Within rev-vdW-DF2, ZnBi₂B₂O₇ (space group Pba2) is found to have a unit cell volume of 588.5 Å³, a number of atoms in the cell of 48 and a volume per atom of 12.26 Å³.
Within r²SCAN, Y2O2Se (space group I4/mmm) is found to have a volume of the conventional unit cell (Z = 2) of 176.3 Å³.
MnNi (space group R3̄m) was studied in PBE, where its unit-cell volume (hexagonal axes, Z = 3) equals 64.91 Å³ and its volume per atom equals 10.82 Å³.
YLaSbP (space group R3m) was studied in MS0, where its unit cell volume (hexagonal axes, 12 atoms) equals 341.9 Å³ and its volume per atom equals 28.49 Å³.
In4GaP5 (space group I-4) was studied in SevenNet-l3i5+D3(BJ) (machine-learned potential), where its unit cell volume equals 487.4 Å³, its number of atoms in the cell equals 20 and its volume per atom equals 24.37 Å³.
Within r2SCAN+rVV10, MgSb₅ (space group C2/m) is found to have a conventional cell volume (Z = 4) of 701.8 Å³.
SrCsBr₃ (space group Cm) was studied in PBEsol, where its unit cell volume equals 414.7 Å³, its number of formula units Z equals 2 and its volume per atom equals 41.47 Å³.
zinc-blende ZnS (space group F-43m) was studied in WC, where its unit cell volume equals 157.2 Å³ and its number of atoms in the cell equals 8.